Calculated properties

formula  symmetry  theory  mean distance from Te to its 4 nearest neighbours [Å]
ordered Mg₀.₅Hg₀.₂₅Zn₀.₂₅Te₀.₅S₀.₅  Fmm2  DFT (r2SCAN)  2.732